DFT results

crystal, space group, case, method, result
half-Heusler HfIrBi, F-43m, electrons, HSE06 + SOC, S at carrier concentration 1e+18 cm⁻³ and T = 600 K -53 μV K⁻¹; S at carrier concentration 1e+19 cm⁻³ and T = 600 K -93 μV K⁻¹; S at carrier concentration 1e+20 cm⁻³ and T = 600 K -55 μV K⁻¹
CdCu2GeS2Te2, "Fmm2, No. 42", "+1.5% uniaxial strain along [001], other dimensions held", PBEsol, E(ε) − E(0) 1.175 meV atom⁻¹; uniaxial stress (tension positive) 1.183 GPa
AlCu2Te3, "Cc, No. 9", -, r²SCAN+rVV10, Cu 3d projected DOS at the Fermi level (states/eV per Cu atom) 0.37; Al 3p projected DOS at the Fermi level (states/eV per Al atom) 0.058; Te 5s projected DOS at the Fermi level (states/eV per Te atom) 0.010; Te 5p projected DOS at the Fermi level (states/eV per Te atom) 0.54
Ca2Ir4Si3Zn, "P-4m2, No. 115", -, r2SCAN, average net Bader charge per Ca atom 1.44 e; average net Bader charge per Ir atom -1.66 e; average net Bader charge per Zn atom 0.40 e; average net Bader charge per Si atom 1.12 e